First-principles data

Task: estimate the r²SCAN+D3(BJ) result for triclinic CH6N3O4Re in P-1 (at a pressure of 6 GPa).
Answer: median energy of the optical transitions 8.100 eV

Task: estimate the mBEEF result for monoclinic CdHgO2 in P21/c (2/2 superlattice).
Answer: median energy of the optical transitions 4.880 eV

Task: estimate the HSE06+BSE result for trigonal Li2SrPbBi2 in P-3m1.
Answer: median energy of the optical transitions 1.536 eV

Task: estimate the revPBE0 result for cubic BaSrCuSb in F-43m.
Answer: median energy of the optical transitions 2.001 eV

Task: estimate the HSE06+BSE result for monoclinic Pb2Hf2ZrO8 in C2/m.
Answer: median energy of the optical transitions 6.614 eV

Task: estimate the DFT (PBEsol) result for HgZn5S5Se in P3m1 (-0.8% uniaxial strain along [0001]).
Answer: median energy of the optical transitions 5.604 eV, energy relative to the unstrained cell 0.553 meV/atom and uniaxial stress, positive in tension -0.913 GPa

Q: What does r2SCAN meta-GGA give for rhombohedral Mg2InSbO6 in R3 (ε_[0001] = -1%, uniaxial)?
A: The median energy of the optical transitions is 9.876 eV, the energy relative to the unstrained cell is 0.889 meV/atom and the uniaxial stress, positive in tension is -2.249 GPa.

Task: estimate the r2SCAN meta-GGA result for InNbO4 in C2/c.
Answer: median energy of the optical transitions 7.777 eV

Task: estimate the HSE06+BSE result for rhombohedral CaBi2ZrO6 in R3 (at a pressure of 8 GPa).
Answer: median energy of the optical transitions 6.258 eV

Q: What does r2SCAN meta-GGA give for trigonal KAgPtF6 in P312 (-2% (0001) biaxial strain)?
A: The median energy of the optical transitions is 7.809 eV, the energy relative to the unstrained cell is 2.400 meV/atom and the mean in-plane stress, positive in tension is -1.086 GPa.

Task: estimate the r2SCAN meta-GGA result for orthorhombic Sr3GeO in Pnma (at a pressure of 6 GPa).
Answer: median energy of the optical transitions 2.554 eV

Q: What does DD-PBE0 give for tetragonal germanium diselenide (GeSe2) in I-42d?
A: The median energy of the optical transitions is 5.532 eV.

Q: What does WC give for RbBaP in F-43m (on the lattice of KBaP)?
A: The median energy of the optical transitions is 3.335 eV.